First-principles data

According to an optimally tuned hybrid (PBE-based, with a spin-orbit correction), Cu2Se8Tl2Zr3 [C2/m] has a computed smallest vertical gap minus fundamental gap at the optimally tuned hybrid level of 0.11 eV.

At the an optimally tuned hybrid (PBE-based) level, Th2S3-type titanium sesquioxide [Pnma] shows a computed smallest vertical gap minus fundamental gap at the optimally tuned hybrid level of 0.09 eV, a tuned short-range exact-exchange mixing parameter of 4.2 % and a Wannier spread Ω of the orbital used for tuning of 5.24 Å².

At the an optimally tuned hybrid (PBE-based, with a spin-orbit correction) level, CuKLu2S4 [Cmcm] shows a computed smallest vertical gap minus fundamental gap at the optimally tuned hybrid level of 0.18 eV.

At the an optimally tuned hybrid (PBE-based, with a spin-orbit correction) level, cesium tetratellurite [I-42d] shows a computed smallest vertical gap minus fundamental gap at the optimally tuned hybrid level of 0.00 eV.